## ThZnN2 (R-3m, #166)
r2SCAN results
magnetization M: 0.00 μB/atom

## FeLiTe2 (I-42d, #122)
r2SCAN+rVV10 results
formation energy per atom: -0.42 eV per atom

## tetragonal SnCsBr3
r2SCAN results
computed band gap E_g: 0.79 eV

## ZnCu2Ge (Fm-3m)
AM05 results
near-Fermi-level density of states (DOS, window half-width ≈ 0.2 eV): 0.307 states/eV per atom
Fermi velocity averaged over the Fermi surface: 8.654 10⁵ m/s

## Sc3AlN4 (I4/mmm), +1% biaxial strain in the (001) plane
LAK results
electron band mass: 0.31 m_0

## CsBaAs (P4/nmm)
r2SCAN results
crystallographic density D_x: 4.17 g/cm3
energy above the convex hull of competing phases: 34 meV atom⁻¹
energy of cohesion: 2.82 eV per atom

## BeClF (Pna2_1, #33)
r2SCAN results
crystallographic density D_x: 2.05 g/cm3
energy above the convex hull of competing phases: 26 meV atom⁻¹
energy of cohesion: 4.54 eV per atom

## PtRb2C2 (P-3m1, #164)
PBEsol results
electron band mass: 0.27 m_0

## Fe2GdGe2 (I4/mmm, #139), double counting: fixed, kelvin: 600
PBEsol+DMFT at 600 K with a fixed double counting, paramagnetic results
paramagnetic DMFT band gap: 0.0 eV
mass enhancement m*/m from DFT+DMFT: 3.4
γ_DMFT per f.u.: 54.2 mJ/(mol K²)
maximum persistent local magnetic moment along one axis in the paramagnetic state (DMFT): 1.6 μ_B
largest instantaneous local magnetic moment along one axis from DMFT: 2.25 μ_B

## MoAg (P4/nmm, #129), on the lattice of WMo
LDA results
near-Fermi-level density of states (DOS, window half-width ≈ 0.2 eV): 0.742 states/eV per atom
Fermi velocity averaged over the Fermi surface: 4.013 10⁵ m/s

## CoRh (Pmma)
PBEsol results
maximum local magnetic moment: 1.69 μ_B
magnetisation μ_0M: 0.00 T
spin polarization ratio at the Fermi energy (absolute value): 0.0 %
E(lowest non-FM order) − E(FM): -14 meV per magnetic atom

## Na2CdZnF6 (P21/c)
r2SCAN results
average volume per atom: 12.4 A^3/atom

## rock-salt SrSe, at 2 GPa
GW (G0W0 from PBE) results
computed band gap E_g: 3.34 eV
experimental value: SrSe (NaCl type, Fm-3m) at ambient pressure: band gap = 3.81 eV (single crystal, 2 K, indirect, X conduction band to Gamma valence band)

## Be2MgO3 (R3m, #160)
a learned potential, on a structure that the potential relaxed and DFT didn't results
MLIP-relaxed volume (no DFT relaxation): 7.94 A^3/atom
energy of formation ΔE_f from a machine-learned interatomic potential at the geometry optimized with that potential rather than DFT: -2.937 eV per atom
machine-learned force field energy above the hull of competing phases (MLFF-optimised geometry, not optimised by DFT): 202 meV atom⁻¹

## AlLiCs2Cl6 (Fm-3m, #225)
PBEsol, of the electrons alone results
refraction index: 1.770
optical birefringence: 0.000

## VTeS (C2/m, #12), double counting: fixed, kelvin: 600
PBEsol+DMFT at 600 K with a fixed double counting results
minimum of the magnetic-ion character at the VBM and at the CBM (DMFT, 0 if gapless or if the gap is set by a wide band): 0.0 %